compound & space group & theory & ΔE(VB1–VB2) [eV] \\
\hline
CaYAgTe$_2$S & No. 63 & r2SCAN+rVV10 & 0.00 \\
Be$_3$(AsO$_4$)$_2$ & No. 15 & DFT (r2SCAN) & 0.00 \\
RaSrSiS4 & P21/m & r2SCAN+rVV10 & 0.00 \\
Sn$_4$OF$_6$ & No. 19 & DFT (r2SCAN) & 0.00 \\
benjaminite (Ag$_3$Bi$_7$S$_{12}$) & - & DFT (r2SCAN) & 0.26 \\
Ca$_2$ZnGe$_2$O$_7$ & No. 113 & DFT (r2SCAN) & 0.00 \\
BaAgTeCl & No. 129 & r2SCAN+rVV10 & 0.00 \\
C$_7$H$_{13}$Cl$_2$N$_3$OPt & No. 2 & r2SCAN+rVV10 & 0.01 \\
bismuth orthoborate & No. 33 & DFT (r2SCAN) & 0.00 \\
Na$_3$GaS$_3$ & No. 14 & DFT (r2SCAN) & 0.00 \\
Sr$_2$PI & No. 166 & r2SCAN+rVV10 & 0.00 \\
silver hexafluorotantalate & No. 12 & DFT (r2SCAN) & 0.12 \\